{"compound": "Tb3WO6(BO3)", "space_group": "No. 173", "method": "r2SCAN shifted to the HSE06 gap", "remark": "4f levels left out", "energy at which direct absorption first reaches 1 per micrometre [eV]": 5.10, "computed absorption threshold measured from the band-gap energy [eV]": 0.22, "energy at which direct absorption first reaches 10 per micrometre [eV]": 5.44, "direct optical absorption coefficient α at λ = 589 nm [per μm]": 0.00, "ideal solar cell efficiency for a 0.5 μm thick absorber with direct absorption only [%]": 0.0}